Computed values

MoRu7 (space group P-6m2), (20-21) facet
functional: r2SCAN
γ_surf: 3.13 J/m^2

BiTa3O10 (space group Pmm2), (010) facet
functional: r2SCAN
remark: may be polar
γ_surf: 0.74 J/m^2

Zr4NiGe (space group I422), (100) surface, 6.5 Å film
functional: PBEsol
γ_surf: 2.19 J/m^2

Zn5Te4Se (space group I-4), (310) facet
functional: r2SCAN+rVV10
γ_surf: 0.58 J/m^2

FeCo8 (space group I4/mmm), (301) facet
functional: r2SCAN
γ_surf: 2.42 J/m^2

Ba2ZnSe3 (space group Pnma), (111) facet
functional: r2SCAN+rVV10
γ_surf: 0.64 J/m^2

SiI3 (space group R-3), (0001) surface
functional: r2SCAN
γ_surf: 0.02 J/m^2

B6P (space group R-3m), (10-10) surface
functional: r2SCAN
γ_surf: 3.45 J/m^2

In8TiSi7O28 (space group Cm), (11-2) facet
functional: r2SCAN
γ_surf: 1.28 J/m^2

Ru2MnAl (space group Fm-3m), (111) facet
functional: r2SCAN
γ_surf: 3.05 J/m^2

MnAl12 (space group Im-3), (310) surface
functional: r2SCAN
γ_surf: 1.16 J/m^2

Tl2PdBr4 (space group P4/mmm), (110) facet
functional: r2SCAN+rVV10
γ_surf: 0.26 J/m^2

Hf2Be2In (space group P4/mbm), (100) facet
functional: r2SCAN
γ_surf: 2.26 J/m^2

V2AlN (space group P63/mmc), (10-11) surface
functional: r2SCAN
γ_surf: 2.06 J/m^2

Sc2MgN (space group P6_3/mmc), (0001) facet
functional: r2SCAN
γ_surf: 1.07 J/m^2

TiSi (space group Cmmm), (100) surface, 12.6 Å film
functional: HSEsol
remark: doubtful: it includes the strain energy of another functional's geometry
γ_surf: 1.88 J/m^2